At the DFT (r2SCAN) level, SrPt2CuGa [I-4m2, #119] shows a Sr 4d contribution to N(EF) in states per eV per Sr atom of 0.33, a Pt 5d contribution to N(EF) in states per eV per Pt atom of 0.30, a Cu 3d contribution to N(EF) in states per eV per Cu atom of 0.13, a Ga 4s contribution to N(EF) in states per eV per Ga atom of 0.077 and a Ga 4p contribution to N(EF) in states per eV per Ga atom of 0.48.
According to DFT (r2SCAN), L12 PdCu3 has a lightness (L*) of 83, a CIELAB a* of 1, a b* of 8 and a CIELAB chroma of 8.
According to DFT (r2SCAN), SiO2(amorphous)/HfO2(largely crystalline) with a layer of 50% La–50% Lu mixed oxide containing 3.6×10¹⁴ cations/cm² (remark: a learned potential made the glass; this method failed its lab check) has a Vth change of -0.319 V, an additional thickness of 1.418 Å and a ΔE per cation vs. crystalline oxide of -0.241 eV.
According to PBEsol, with the gap widened to HSE06's, RbMg4As2P [P4/mmm] has a high-frequency dielectric constant with the band gap corrected to the HSE06 value of 6.5 and a total (electronic + ionic) dielectric constant with the gap shifted to that of HSE06 of 13.9.
At the r²SCAN + spin-orbit coupling level, electron transport in BaZnCl4 [Pbcn, #60] shows a maximum power factor divided by relaxation time at room temperature with a Seebeck coefficient magnitude of at least 100 μV/K of 2.9 ×10¹⁰ W/(m K² s).
At the HSE06 + spin-orbit coupling level, TlAgSe [Pnma, #62] shows a 600 K conductivity-to-relaxation-time ratio (undoped) of 0.00060 ×10¹⁸ per Ω m s and a 900 K conductivity-to-relaxation-time ratio (undoped) of 0.029 ×10¹⁸ per Ω m s.
At the r²SCAN+rVV10 with HSE06 band edges level, P63/mmc BN(0001) on P42/mnm TiO2(110) shows a valence-band offset (BN minus TiO2) of 1.67 eV and a conduction-band offset (BN minus TiO2) of 3.81 eV.
At the SevenNet-0 (machine-learned potential) level, Cu3SeF2 [Immm, #71] (on the lattice of Ag3SeF2) (remark: doubtful: it relaxed to a cell whose proportions differ from the given one's by over 8%) shows a minimum optical phonon frequency ω_min at the Γ point (imaginary modes negative) of -51.96 cm⁻¹.
According to hybrid DFT (HSE06), a C-site vacancy (V(C)) in C20H4F10O6 [P2_1/c, #14] (site 4e at 0.33 0.7 0.42) has a (0/-) level relative to the valence band maximum of 3.77 eV and a (0/-) level's depth below the conduction band minimum of 0.88 eV.
At the DFT (r2SCAN) level, Fe6GaGe [P4/mmm, #123] shows a maximum magnetic moment on an individual atom of 2.70 μB, a μ0M of 1.81 T, a magnitude of the spin polarisation P at the Fermi energy of 35 % and an energy by which FM order is favored over the best competing order of 126 meV per magnetic atom.
According to r²SCAN+rVV10, rubidium chloride (110) on lanthanum gallate (100) has a work of separation W_sep of 0.478 J/m2, a shortest nearest-neighbour distance across the interface of 2.63 Å and an interfacial dipole shift of -1.54 eV.
According to r²SCAN + spin-orbit coupling, holes in PbZrO3 [R-3] has a thermopower S with 1e+18 carriers/cm³ at room temperature of 503 uV/K, a thermopower S with 1e+19 carriers/cm³ at room temperature of 308 uV/K, a thermopower S with 1e+20 carriers/cm³ at room temperature of 142 uV/K and a thermopower S with 1e+21 carriers/cm³ at room temperature of 42 uV/K.